compound & space group & method & r2SCAN gap with the coupling [eV] \\
\hline
LaCoN3 & C2/m & r²SCAN + spin-orbit coupling & 0.68 \\
Sc2PdPtSb2 & Pm & r²SCAN + spin-orbit coupling & 0.31 \\
RbLi2Sb & Pmmn & r²SCAN + spin-orbit coupling & 1.23 \\
niobium pentafluoride & C2/m & r²SCAN + spin-orbit coupling & 5.52 \\
Ca2ZrSe4 & Pbam & r²SCAN + spin-orbit coupling & 1.06 \\
C13H19NO7 & P21 & r²SCAN + spin-orbit coupling & 3.84 \\
NaTlF4 & P4/mmm & r²SCAN + spin-orbit coupling & 2.68 \\
SrSnS3 & Cmcm & r²SCAN + spin-orbit coupling & 0.60 \\
ordered K0.5Na0.5GeCl3 & C2/c & r²SCAN + spin-orbit coupling & 3.99 \\
Ca4GeN4 & P-1 & r²SCAN + spin-orbit coupling & 1.95 \\
Cs2PdPt2S4 & Fmmm & r²SCAN + spin-orbit coupling & 1.11 \\
Cs3Cd2GeCl9 & P-3m1 & r²SCAN + spin-orbit coupling & 1.94 \\